Computed values

BaCr2O5 (space group Pmmn), +4.5% uniaxial strain along [001], other dimensions held
functional: HSE06
remark: doubtful: two programs disagree under PBEsol
energy relative to the unstrained cell: 6.347 meV/atom

CsRbAgSb (space group Ama2), (001)-plane biaxial strain: +3%, cell clamped out of plane
functional: PET-OMAD-S (machine-learned potential)
energy relative to the unstrained cell: 8.128 meV/atom
mean in-plane stress, positive in tension: 1.025 GPa

GaAl2N3 (space group P63mc), (0001)-plane biaxial strain: +1%, cell clamped out of plane
functional: r2SCAN
energy relative to the unstrained cell: 3.270 meV/atom
mean in-plane stress, positive in tension: 5.076 GPa

Sr3Al2O6 (space group I4/mmm), (001)-plane biaxial strain: -0.8%
functional: rigid-ion Morse (force field)
energy relative to the unstrained cell: 1.456 meV/atom
mean in-plane stress, positive in tension: -2.265 GPa

Mg2Si2PSbAs2 (space group C2), (001)-plane biaxial strain: +3%
functional: MACE-MPA-0 (machine-learned potential)
energy relative to the unstrained cell: 13.04 meV/atom
mean in-plane stress, positive in tension: 2.760 GPa

Ti3Mo5 (space group P4/mmm), (110)-plane biaxial strain: -1.2%
functional: EAM (force field)
energy relative to the unstrained cell: 5.232 meV/atom
mean in-plane stress, positive in tension: -4.435 GPa

hcp Ru (space group P63/mmc), +1.12% shear strain between [1-100] and [0001]
functional: GFN1-xTB (tight binding)
energy relative to the unstrained cell: 0.768 meV/atom
shear stress: 1.519 GPa

InGa3AlN5 (space group R3m), (0001)-plane biaxial strain: +1.6%
functional: r2SCAN
energy relative to the unstrained cell: 7.509 meV/atom
mean in-plane stress, positive in tension: 6.112 GPa